DFT results

At the r²SCAN level, Cu6SnWS8 [F-43m] shows a r²SCAN energy gap without spin-orbit interaction of 0.77 eV.
In the lab, LiI (NaCl structure, Fm-3m) shows a band gap of 6.1 eV. At the r²SCAN level, hexagonal LiI [P6₃/mmc] shows a r²SCAN energy gap without spin-orbit interaction of 5.15 eV.
According to r²SCAN, tetragonal TiZnN₂ [I4̄2d] has a r²SCAN energy gap without spin-orbit interaction of 1.99 eV.
At the r²SCAN level, CaY2S4 [Pnma] shows a r²SCAN energy gap without spin-orbit interaction of 1.93 eV.
At the r²SCAN level, monoclinic HgCdC₂O₆ [C2/c] shows a r²SCAN energy gap without spin-orbit interaction of 1.96 eV.
According to r²SCAN, tetragonal NbLaNaKO₅ [P4/nmm] has a r²SCAN energy gap without spin-orbit interaction of 4.05 eV.
According to r²SCAN, monoclinic Ga₄BaO₇ [C2/c] has a r²SCAN energy gap without spin-orbit interaction of 3.09 eV.
According to r²SCAN, orthorhombic TiAlRbO₄ [Pna2₁] has a r²SCAN energy gap without spin-orbit interaction of 5.16 eV.
At the r²SCAN level, orthorhombic PdCaO₃ [Imma] shows a r²SCAN energy gap without spin-orbit interaction of 0.24 eV.
According to r²SCAN, monoclinic KHIF [Cm] has a r²SCAN energy gap without spin-orbit interaction of 4.87 eV.
At the r²SCAN level, BaZrSe3 [Pnma] shows a r²SCAN energy gap without spin-orbit interaction of 0.63 eV.
At the r²SCAN level, monoclinic C₁₂H₁₂F₆N₂O₄Si [P2₁/c] shows a r²SCAN energy gap without spin-orbit interaction of 3.56 eV.
At the r²SCAN level, MoNF3 [P-1] shows a r²SCAN energy gap without spin-orbit interaction of 2.72 eV.
At the r²SCAN level, orthorhombic BiCs₂Sb₂ [Fmmm] shows a r²SCAN energy gap without spin-orbit interaction of 0.34 eV.
At the r²SCAN level, triclinic YKP₂S₆ [P1̄] shows a r²SCAN energy gap without spin-orbit interaction of 2.88 eV.
According to r²SCAN, trigonal CoBiSeO₆ [P3̄1c] has a r²SCAN energy gap without spin-orbit interaction of 1.65 eV.
At the r²SCAN level, SrH2Br4 [I-42d] shows a r²SCAN energy gap without spin-orbit interaction of 4.64 eV.
At the r²SCAN level, tetragonal PdHgRb₂Cl₆ [I4/mmm] shows a r²SCAN energy gap without spin-orbit interaction of 0.89 eV.
According to r²SCAN, BaCa(BO3)F [Cm] has a r²SCAN energy gap without spin-orbit interaction of 4.53 eV.
At the r²SCAN level, monoclinic TaGaCa₂O₆ [C2/m] shows a r²SCAN energy gap without spin-orbit interaction of 4.62 eV.
At the r²SCAN level, cubic PaHg₂TlCl₆ [Fm3̄m] shows a r²SCAN energy gap without spin-orbit interaction of 1.42 eV.
At the r²SCAN level, RbTlPtF6 [P312] shows a r²SCAN energy gap without spin-orbit interaction of 2.82 eV.
At the r²SCAN level, monoclinic AlBiSr₃O₆ [P2₁/c] shows a r²SCAN energy gap without spin-orbit interaction of 2.18 eV.
According to r²SCAN, cubic SnMgCs₂Br₆ [Fm3̄m] has a r²SCAN energy gap without spin-orbit interaction of 2.71 eV.